First-principles data

As measured, PbSe (Fm-3m) has a band gap of 0.26 eV (NaCl type, at L). rock-salt PbSe [Fm-3m] was studied in HSE06, where its calculated VBM–CBM gap equals 0.79 eV.
Within LDA, TiZrB4 [P6/mmm] is found to have a calculated VBM–CBM gap of 0.00 eV.
Sc6Ru3Ir2 [Immm] was studied in LDA, where its calculated VBM–CBM gap equals 0.00 eV.
In the lab, Li2CoW2O8 (P-1) shows an optical gap of 2.96 eV (powder). Li2CoW2O8 [P-1, #2] was studied in HSE06, where its calculated VBM–CBM gap equals 4.04 eV.
Within HSE06, PmNpO4 [P4/mbm, #127] (remark: 4f levels left out) is found to have a calculated VBM–CBM gap of 2.81 eV.
Within HSE06, Ag8MnSe6 [Pmn2_1, #31] is found to have a calculated VBM–CBM gap of 0.00 eV.
Within r2SCANh, Cs2NaIrCl6 [Fm-3m, #225] (ε_[110] = -0.8%, uniaxial) is found to have a calculated VBM–CBM gap of 2.82 eV.
Within HSE06, BeGe4O9 [P63] is found to have a calculated VBM–CBM gap of 3.97 eV.
SrMgAl [P4/nmm, #129] was studied in HSE06, where its calculated VBM–CBM gap equals 0.00 eV.
Within HSE06+D3, La2PbI2 [R-3m, #166] is found to have a calculated VBM–CBM gap of 0.64 eV.
Within SCAN+rVV10, AlB4Sb3As2 [R3m, #160] is found to have a calculated VBM–CBM gap of 0.00 eV.
Within r2SCAN+rVV10, Ta3Sb4 [I-43d, #220] is found to have a calculated VBM–CBM gap of 0.00 eV.